{"compound": "Cs2ZnPo2", "space_group": "P-1", "method": "PBEsol", "highest zone-centre vibration of the computed cell [cm⁻¹]": 276.4}
{"compound": "Sr2AlNbO6", "space_group": "Fm-3m, cubic", "method": "PBEsol", "remark": "without LO-TO splitting", "highest zone-center phonon frequency [cm⁻¹]": 839}
{"compound": "NASICON-type MnTi4(PO4)6", "system": "(0001) surface plane, top layer Ti, then 3 O, from the bulk band edges", "method": "r2SCAN+U", "surface ionization energy [eV]": 7.93}
{"compound": "BaBi2B4O10", "space_group": "P21/c, monoclinic", "system": "vacant Bi site, 4e site (0.27, 0.65, 0.63)", "method": "r2SCAN with HSE06 band edges", "zero phonon line (electron capture at charge -2) [eV]": 2.32, "relaxation energy (electron capture at charge -2) [eV]": 1.17, "mean phonon energy (electron capture at charge -2) [meV]": 105, "classical barrier to nonradiative capture (electron capture at charge -2) [eV]": 0.28, "emission peak if radiative (electron capture at charge -2) [eV]": 1.15, "emission width at 300 K (electron capture at charge -2) [eV]": 0.84}